Computed values

| Crystal | Space group | System | Functional | Remark | Result |
|---|---|---|---|---|---|
| C<sub>8</sub>H<sub>5</sub>NOS<sub>2</sub> | Pna2<sub>1</sub>, No. 33 | - | r2SCAN+rVV10 | - | formation energy -0.04 eV per atom |
| calcium zinc oxide CaZn<sub>3</sub>O<sub>4</sub> | Cm, No. 8 | - | r2SCAN meta-GGA | signs depend on the cell's orientation | Pockels coefficient (r31) -0.53 pm/V; Pockels coefficient (r11) -0.49 pm/V; Pockels coefficient (r53) -0.43 pm/V; Pockels coefficient (r42) -0.37 pm/V |
| Ag2SiS3 | P21/c | - | r2SCAN+rVV10 | - | volume 20.9 Å³ per atom |
| Ca<sub>2</sub>N<sub>2</sub>S | C2/c, No. 15 | - | r2SCAN meta-GGA | - | electron mass (along b) 0.79 m_e; electron mass (at 7° from a) 1.4 m_e; electron mass (at 7° from the normal to the ab plane) 3.2 m_e |
| Sn<sub>12</sub>Rh<sub>8</sub>ScRb<sub>9</sub>O<sub>42</sub> | P-1, No. 2 | - | r2SCAN meta-GGA | - | density 5.15 g/cm³; energy above competing phases 18 meV/atom; cohesive energy 4.64 eV/atom |
| zirconium telluride Zr<sub>5</sub>Te<sub>6</sub> | P-3m1, No. 164 | Sc dopant on a Zr site (site 4 of 4), 1 in 15 | HSE06 hybrid DFT | doubtful: it includes the strain energy of another functional's geometry | substitution energy -0.65 eV |
| MgBa<sub>2</sub>AsP | Cmc2<sub>1</sub>, No. 36 | at 300 K | r2SCAN+rVV10 | - | median free path (heat carriers) 42 nm; median speed (heat carriers) 2.1 km/s; median lifetime (heat carriers) 20 ps |
| neodymium aluminium borate | R32, No. 155 | - | r2SCAN meta-GGA | - | largest longitudinal e 0.96 C/m²; largest longitudinal d 6.1 pC/N; largest shear d 13.4 pC/N; size of hydrostatic d 0.0 pC/N; largest longitudinal g 60.8 mV m/N; largest thickness coupling k2 2.6 % |
| alpha-aluminum(III) oxide | - | complex formed by a Ca dopant on an Al site and a Ca dopant on an Al site | HSE06 hybrid DFT | the host may rearrange around Ca_Al–Ca_Al(+1) | net spin moment (charge +1) 1 μB |
| 6H-perovskite Ir<sub>2</sub>ZrBa<sub>3</sub>O<sub>9</sub> | - | - | r2SCAN meta-GGA | - | shear modulus 72.7 GPa; Young's modulus 188 GPa; Poisson ratio 0.30; density 8.19 g/cm³; hydrostatic bulk modulus 153 GPa; universal anisotropy index 0.07 |
| iron indium iridium oxide FeInIrO<sub>6</sub> | P-31c, No. 163 | - | r2SCAN meta-GGA | - | mean spins with what they induce (Fe) 4.69 μB; mean spins with what they induce (Ir) 2.42 μB |
| cesium rhodium sulfide CsRh<sub>5</sub>S<sub>8</sub> | C2/m, No. 12 | temperature: 600, bands: hse06, carriers: holes, doping: 19 | perturbation theory (r2SCAN) | - | electronic permittivity, as AMSET was given it 15.0 |
| yttrium cobalt germanide Y<sub>3</sub>Co<sub>2</sub>Ge<sub>4</sub> | C2/m, No. 12 | - | r2SCAN meta-GGA | - | electrons per atom (filled shells, Y 4d) 2.2; band centre from the Fermi level (filled shells, Y 4d) -2.60 eV; electrons per atom (filled shells, Co 3d) 7.9; band centre from the Fermi level (filled shells, Co 3d) -2.10 eV; electrons per atom (filled shells, Ge 4s) 1.4; band centre from the Fermi level (filled shells, Ge 4s) -8.99 eV |
| hafnium zirconium carbide HfZrC | P3m1, No. 156 | neutral C vacancy, 27-atom cell, from the pure elements | r2SCAN meta-GGA | - | formation energy 2.89 eV |
| potassium gadolinium fluoride K<sub>2</sub>GdF<sub>5</sub> | Pnma, No. 62 | - | r2SCAN shifted to the HSE06 gap | - | refractive index at long wavelengths 1.44; electronic permittivity 2.09; refractive index at 589 nm 1.45; birefringence at long wavelengths 0.002; birefringence at 589 nm 0.002; Abbe number 120 |
| Zr<sub>2</sub>N<sub>2</sub>Se | P6<sub>3</sub>/mmc, No. 194 | - | HSE06 hybrid DFT | - | calculated least direct gap 2.48 eV; density 6.35 g/cm³; energy above competing phases -154 meV/atom |
| intermetallic Ag<sub>2</sub>GaAl<sub>2</sub> | R-3m, No. 166 | - | r2SCAN meta-GGA | - | field gradient Vzz (Ag) -1.12 ×10²¹ V/m²; field gradient's asymmetry (Ag) 0.00; field gradient Vzz (Ga) -6.62 ×10²¹ V/m²; field gradient's asymmetry (Ga) 0.00; quadrupole coupling size (Ga) 27.4 MHz; highest NQR line (Ga) 13.7 MHz |
| nickel boride NiB<sub>4</sub> | R-3m, No. 166 | - | r2SCAN meta-GGA | - | bulk modulus 257 GPa |
| CsLiNbF6 | P312 | - | r2SCAN meta-GGA | - | magnetisation 0.071 T |
| CdPb<sub>4</sub>TeSe<sub>4</sub> | I4/m, No. 87 | - | DFT (PBEsol) | - | volume 28.2 Å³ per atom |
| MgSbS<sub>2</sub>Br | C2/m, No. 12 | - | r2SCAN+rVV10 | - | electrons per atom (filled shells, Sb 5s) 1.9; band centre from the valence band top (filled shells, Sb 5s) -7.79 eV; electrons per atom (filled shells, Sb 5p) 2.3; electrons per atom (filled shells, S 3p) 4.8; band centre from the valence band top (filled shells, S 3p) -2.47 eV; electrons per atom (filled shells, Br 4p) 5.7 |
| ε-titanium(II) oxide | - | +4.5% biaxial strain in the (0001) plane, other dimensions held | HSE06 hybrid DFT | - | density of states within about 0.2 eV of the Fermi level 0.086 states/eV per atom; energy relative to the unstrained cell 67.59 meV/atom; mean in-plane stress, positive in tension 21.42 GPa |
| SiSSe | C2/m, No. 12 | at 1 GPa | r2SCAN+D3(BJ) | - | lowest optical phonon at the zone centre (negative if imaginary) 74.37 cm⁻¹ |
| orthorhombic Bi<sub>2</sub>SiO<sub>5</sub>(100) covered by monoclinic AlGa<sub>3</sub>N<sub>4</sub>(010) [wurtzite (11-20)] | - | - | r2SCAN+rVV10 with HSE06 band edges | - | valence offset (film less substrate) 0.698 eV |